tetragonal Zn4Pt3PdSr2 (space group P-4m2) by r2SCAN -> free-carrier plasma energy without interband screening 3.87 eV, smallest principal value of unscreened ħω_p 3.07 eV, lowest bulk plasmon energy 10.82 eV, plasmonic figure of merit −ε′/ε″ at 633 nm 0.46, absorptance averaged over the solar spectrum in the opaque limit 38 %, visible light transmittance of a 10 nm film 29 %
GeMoTe6 (space group C2/m) by r2SCAN+rVV10 -> atomic volume 28.8 Å3/atom
cubic AlTiIrW (space group F-43m) by HSE06 -> lowest zone-center optical phonon frequency (negative if imaginary) 114.1 1/cm
tetragonal Mo8Ta (space group I4/mmm) by r2SCAN -> calculated band gap 0.00 eV
Hf2Ga3 in contact with SiGe(110) by r2SCAN -> interfacial energy σ 0.82 J/m^2
orthorhombic ZnCoTi (space group Cmcm) by r2SCAN -> principal component of the electric field gradient at the titanium site 2.49 ×10²¹ V/m², EFG asymmetry parameter η at the Ti site 0.37, magnitude of C_Q(Ti) 14.9 MHz, highest-frequency Ti NQR line 3.14 MHz, principal component of the electric field gradient at the cobalt site -0.63 ×10²¹ V/m², EFG asymmetry parameter η at the Co site 0.05
GaSCl (space group Pmn21), at 300 K by r2SCAN+rVV10 -> median mean free path of heat carriers 13 nm, median group velocity of heat-carrying phonons 2.0 km/s, τ_median of heat-conducting phonons 6.2 ps
tetragonal Rh5Mn (space group P4/mmm), neutral V(Mn), 48-atom host supercell by PBEsol+DMFT -> largest screened d-shell local moment in the paramagnetic phase 3.514 μB, highest instantaneous on-site magnetic moment of the d electrons 3.708 μB
triclinic TiNb3P6O24 (space group P1) by r2SCAN+U -> 2p-projected electron count per O site in the occupied bands 4.9, centroid of the occupied O 2p PDOS (E_VBM = 0) -5.90 eV
orthorhombic Ir5Mg2Si3 (space group Cmc21) by r2SCAN -> Ir–Si nearest-neighbor distance 2.33 Å, Mg–Si nearest-neighbor distance 2.61 Å, Mg–Ir nearest-neighbor distance 2.70 Å
cubic Y2O3 (space group Ia-3), C(O) by r2SCAN with HSE06 band edges (remark: further charges may be stable) -> emission FWHM at 300 K for hole capture in charge state 0 0.71 eV
tetragonal Ga2Ca2Sr (space group P4/mbm) by r2SCAN -> mean Sr Bader volume 29.9 Å³, mean Ca Bader volume 17.2 Å³, mean Ga Bader volume 42.8 Å³